DFT results

Calculations on BrINa in C2/m with r2SCAN+rVV10 yield a volume of 32.9 Å3/atom.
With r²SCAN, we obtain for AuCuZr in P-6m2 an intraband plasma frequency of 4.95 eV, a square root of the mean-square Fermi velocity of 5.23 ×10⁵ m/s, an electrical resistivity times electron MFP of 11.3 ×10⁻¹⁶ Ω m², a minimum plasma energy ħω_p of 4.57 eV, a maximum plasma energy ħω_p of 5.62 eV and a ρλ along the most favorable axis of 8.28 ×10⁻¹⁶ Ω m².
With WC, we obtain for AgPd2Sb in Fm-3m a DOS near E_F (about ±0.2 eV) of 0.402 states/eV per atom and a ⟨v_F⟩ of 7.339 10⁵ m/s.
With LDA, we obtain for Br4CdNa2 in Cmmm (-2.25% strain applied along the [001] axis) an elastic strain energy of 1.634 meV atom⁻¹ and a uniaxial normal stress (compression negative) of -0.847 GPa.
Calculations on a Li(Be) center in BeO4Zn3 in Pmn21 with DD-RSH-CAM (remark: further charges may be stable) yield an E(1-/0) - E_VBM of 1.52 eV and an E_CBM - E(1-/0) of 3.56 eV.
With r2SCAN+U, we obtain for Ba4Mn3O10 in Cmce (at 600 K) a κ_ph of 1.8 W/mK, a κ_lat without phonon-isotope scattering of 1.8 W/mK, a κ_lat (grain size 100 nm) of 1.5 W/mK, a lattice component of thermal diffusivity of 0.63 mm²/s, a C_V per unit volume of 2.77 MJ/(m³ K) and an anharmonic phonon linewidth as a percentage of phonon frequency (weighted by heat capacity) of 4.2.
With r2SCAN+U, we obtain for Ca2AlCrO5 in Ima2 a density of states effective mass for electrons of 0.96 m_0, a N_c at 300 K of 2.4e+19 per cm³, a gap to the next-higher conduction band in the same spin channel of 0.23 eV, an effective mass of a hole (m*_h) of 3.1 m_0, a density-of-states mass m_d* for holes of 5.5 m_0 and a N_v at 300 K of 3.2e+20 per cm³.
With LDA, we obtain for CoFeHf2 in P4/mmm (remark: doubtful: it includes the strain energy of another functional's geometry) an E_f of -0.41 eV/atom.